Simulation summary

## PaHTeBr (R3m)
r2SCAN+rVV10 results
absorption cross section per unit volume of a small sphere in water from 400 to 700 nm: 8.9 μm²/μm³
absorption cross section per unit volume of a small sphere in water from 700 to 1350 nm: 1.4 μm²/μm³

## intermetallic SrRhAuGa2 (P4/nmm)
r2SCAN+SOC results
electronic density of states near the Fermi level (within about 0.4 eV): 0.381 states/eV per atom

## Cs2SrCdI6 (R3), (01-12) surface, another cut
r2SCAN+rVV10 results
surface formation energy: 0.2 J/m²

## zirconium niobium manganese silicide (ZrNb3Mn4Si4) (Pm)
r2SCAN meta-GGA results
crystallographic density Dx: 6.61 g cm⁻³
E_hull (compound itself excluded from the hull): 17 meV per atom
cohesion energy: 5.35 eV atom⁻¹
DOS at EF: 0.35 per eV per atom

## intermetallic Sc2Ni3Pd3 (Pmmm)
r2SCAN meta-GGA results
resistivity–mean free path product along the worst axis: 13.4 ×10⁻¹⁶ Ω m²
current spin polarisation P: 10 %

## copper mercury fluoride (CuHgF8) (P-1)
HSE06 hybrid DFT results
computed direct band gap: 1.88 eV

## 2H-tungsten diselenide, Sn substitutional on W
r2SCAN+rVV10 with HSE06 band edges results
zero-phonon energy for electron capture at a centre of charge 0: 0.95 eV
Franck-Condon shift dFC for capture of an electron by a center of charge 0: 0.06 eV
peak emission energy Eem for electron capture at charge 0 (if radiative): 0.89 eV
emission linewidth at 300 K for electron capture by the 0 charge state: 0.13 eV

## Sn2AsSe (R-3m), same cell size and shape as Sn2AsTe
WC results
electronic density of states near the Fermi level (within about 0.2 eV): 0.624 states/eV per atom

## Cd2Mg2SSe3 (P3m1)
DFT-LDA results
remark: doubtful
ε∞ (isotropic average): 5.847
n_avg (long-wavelength limit, mean over directions): 2.418

## intermetallic Y2NiGa12 (P4/nbm)
r2SCAN meta-GGA results
number of electrons in occupied 4p states per Ga atom: 2.1
occupied Ga 4p band centre relative to EF: -4.00 eV

## barium aluminum niobium oxide (BaAlNbO5) (C2/c), N substitutional on O, 4e site, x = 0, y = 0.06, z = 0.25, in the growth limit that most favours the defect
r2SCAN with HSE06 band edges results
defect formation energy at the valence band maximum (q = +3): -3.35 eV
defect formation energy at the valence band maximum (q = +2): -1.80 eV
defect formation energy at the valence band maximum (q = 0): 2.82 eV
defect formation energy at the valence band maximum (q = -1): 4.46 eV

## Pnma SnSe(100) on Fm-3m Na2Se(111)
r2SCAN+rVV10 with HSE06 band edges results
barrier height for holes going from SnSe to Na2Se: 0.653 eV
barrier height for electrons going from Na2Se to SnSe: -1.31 eV

## yttrium uranium arsenide (Y2UAs3) (I4/mmm)
r2SCAN meta-GGA results
absolute value of the spin moment μS at the U site (SOC included): 2.19 μ_B
total spin moment (SOC included): 2.62 μB per formula unit

## intermetallic YGa (Cmcm)
HSE06 hybrid DFT results
remark: without LO-TO splitting
ω_max(Γ): 207 cm⁻¹

## Zn8TeSe7 (F-43m), Er substitutional on Zn, 16e site (0.62, 0.62, 0.62)
r2SCAN with HSE06 band edges results
remark: further charges may be stable; 4f levels left out
E(0/+) - E_VBM: 2.10 eV
E_CBM - E(0/+): 0.02 eV

## ThCr2Si2-type LaCo2P2 (I4/mmm), at 6 gigapascals
DFT (PBEsol) results
volume per atom: 15 Å³ per atom

## intermetallic CrFe4Rh (F-43m)
r2SCAN meta-GGA results
remark: metallic, and in good metals electrons carry most of the heat
bulk-to-shear modulus ratio: 1.79
speed of longitudinal sound waves: 5.85 km s⁻¹
transverse sound velocity: 3.31 km s⁻¹
average sound velocity: 3.68 km s⁻¹
Debye temperature: 470 K
κL,min: 1.3 W m-1 K-1

## ZnYPd2 (P4/mmm)
HSEsol results
frequency of the lowest Γ-point optical mode (negative values denote imaginary frequencies): 107.6 cm⁻¹

## Sc4Pd2AgIn (R-3m), -1% biaxial strain in the (11-20) plane
PET-OMat-S (machine-learned potential) results
energy relative to the unstrained structure: 1.593 meV per atom
mean in-plane stress (negative in compression): -1.314 GPa

## intermetallic Ta2TiWCo8 (P-4m2)
DFT (PBEsol) results
n(589 nm): 2.639
n(193 nm): 1.232

## silver copper indium telluride (AgCuIn2Te4) (I-42m), ε_biax = +1% in the (001) plane
N12 results
energy relative to the unstrained structure: 0.855 meV per atom
mean in-plane stress (negative in compression): 0.486 GPa

## Bi3InTe4 (I4/mmm)
r2SCAN+rVV10 results
Bi 6s PDOS at EF (states/eV/Bi atom): 0.013
Bi 6p PDOS at EF (states/eV/Bi atom): 0.85
In 5s PDOS at EF (states/eV/In atom): 0.099
In 5p PDOS at EF (states/eV/In atom): 0.14
Te 5s PDOS at EF (states/eV/Te atom): 0.059
Te 5p PDOS at EF (states/eV/Te atom): 0.19

## intermetallic Sr2Zn4Ga (P2_1/m)
r2SCAN meta-GGA results
colour parameter L*: 82
CIELAB a* (+ red, − green): 0.00
CIELAB yellow-blue coordinate b*: 2
CIE 1976 a,b chroma: 2

## alpha-quartz germania (P3_121), under uniaxial strain of -2% in the [0001] direction
HSE06+BSE results
lowest direct exciton binding energy: 0.812 eV
n at 589 nm including e–h interaction: 1.801
expt.: unstrained GeO2 (crystalline, 4-coordinated Ge, P3121): refractive index 1.708 (at 589 nm, mean over crystal directions if anisotropic)

## calcium zinc arsenide (CaZn2As2) (P-3m1), Li substitutional on Ca, growth conditions giving the lowest defect formation energy
r2SCAN with HSE06 band edges results
defect formation energy at mid-gap: -0.35 eV

## intermetallic TaWCo3Cu (R3m)
r2SCAN meta-GGA results
net magnetic moment μ: 1.1 μB per atom

## intermetallic Cr2NiIr5 (I4/mmm)
DFT (PBEsol) results
electronic density of states near the Fermi level (within about 0.2 eV): 1.002 states/eV per atom
electron spin polarization in an energy window around EF: 38.19 %
modulus of rigidity (Hill average): 205.2 GPa
Young's modulus E in the Hill approximation: 508.1 GPa
elastic modulus C11: 642.8 GPa
elastic modulus C12: 120.8 GPa

## Na6(SO4)2ClF (Fm-3m), holes
r2SCAN + spin-orbit coupling results
remark: The holes are so heavy that they may hop rather than move in bands, which the calculation assumes
absolute Seebeck coefficient S(T = 300 K) at doping level N = 1e+18 cm⁻³: 913 μV/K
absolute Seebeck coefficient S(T = 300 K) at doping level N = 1e+19 cm⁻³: 715 μV/K
absolute Seebeck coefficient S(T = 300 K) at doping level N = 1e+20 cm⁻³: 517 μV/K
absolute Seebeck coefficient S(T = 300 K) at doping level N = 1e+21 cm⁻³: 319 μV/K

## amorphous HfSiO4, Gd on Hf's site, mean over sites
r2SCAN meta-GGA results
remark: the same calculation in HSE06 failed its lab check; a learned potential made the glass
E(−/0) - E_VBM: 0.48 eV

## CaZnSi2N4 (I-4)
r2SCAN meta-GGA results
bulk-to-shear modulus ratio: 2.07
speed of longitudinal sound waves: 8.29 km s⁻¹
transverse sound velocity: 4.49 km s⁻¹
average sound velocity: 5.02 km s⁻¹
Debye temperature: 667 K
κL,min: 1.9 W m-1 K-1

## titanium nickel silicide (TiNi6Si) (P4/mmm), same cell size and shape as VNi6Si
DFT (PBEsol) results
⟨dNN⟩: 2.436 Å
avg. NN distance at the Ti site (12 neighbors): 2.489 Å

## Hg4SeS3 (Pmn2_1)
r2SCAN + spin-orbit coupling results
remark: The undoped crystal's own electrons and holes change the coefficient by 10 μV/K or more up to 10¹⁹ per cm³ at 300 K, up to 10²⁰ at 600 K and up to 10²⁰ at 900 K, and the second set's often at heavier doping and lower temperature too. Those values, of which some even have their sign reversed, hang on the overlap, and on giving electrons and holes the same relaxation time. r2SCAN can close a real gap
c-axis Seebeck coefficient αc (undoped, T = 300 K): -69 μV/K
c-axis Seebeck coefficient αc (undoped, T = 600 K): -68 μV/K
c-axis Seebeck coefficient αc (undoped, T = 900 K): -66 μV/K